Computed values

NaMnSeS (Pmmn); HSE06; calculated least direct gap 0.96 eV
Pm2O3 (Ia-3); r2SCAN; electron Frohlich coupling 1.92; electron polaron binding 131 meV; electron polaron mass 0.78 m_e; mean longitudinal polar phonon 67 meV
Mg2VWO6 (P2_1/c); r²SCAN+U; Neel temperature 138 K; mean field temperature 200 K; Curie Weiss temperature 37 K; magnon bandwidth 133 meV; fastest magnon speed 14 km/s
wurtzite BeTe, (11-20) in-plane biaxial strain of -0.75%; evGW0@r²SCAN; calculated band gap 3.20 eV [measured: unstrained BeTe (zinc blende, F-43m): band gap = 2.8 eV (300 K, indirect, optical reflection)]
CaLaPt2 (Fm-3m); r2SCAN; permittivity at 633 nm (ε1) -0.47; permittivity at 633 nm (ε2) 19
Cs4V2O7 (C2/m); HSE06; calculated least direct gap 5.16 eV; calculated band gap with spin-orbit coupling 5.14 eV
Rh3AuZn4 (Pmmm); r2SCAN; mean Bader basin volume (Rh) 16.5 Å³; mean Bader basin volume (Au) 18.3 Å³; mean Bader basin volume (Zn) 10.6 Å³
a-Si2N2O, germanium replacing silicon, mean value for the sites sampled; HSE06 (remark: this method failed its lab check in oxides; a learned potential made the glass); transition level above valence band (0/-1) 3.92 eV; transition level below conduction band (0/-1) 0.77 eV; transition level above valence band (-1/-2) 2.91 eV; transition level below conduction band (-1/-2) 1.78 eV; transition level above valence band (0/-2) 3.41 eV; transition level below conduction band (0/-2) 1.27 eV
SrMn2F6 (P-31m); r²SCAN+U shifted to the HSE06 gap; refractive index at 589 nm (across c) 1.47; refractive index at 589 nm (along c) 1.45
PtC6N4H12Cl2 (P-1); r²SCAN+rVV10 shifted to the HSE06 gap; refractive index at long wavelengths 1.76; electronic permittivity 3.08; refractive index at 589 nm 1.79; birefringence at long wavelengths 0.337; birefringence at 589 nm 0.367; Abbe number 33
Hf5In3 (P4/mmm); r2SCAN; absorption of a small sphere in water (400 to 700 nm) 12 μm²/μm³; absorption of a small sphere in water (700 to 1350 nm) 5.1 μm²/μm³
BaTi3Nb4O17 (Cmcm); r2SCAN (remark: has imaginary modes; without LO-TO splitting); top optical phonon 908 cm⁻¹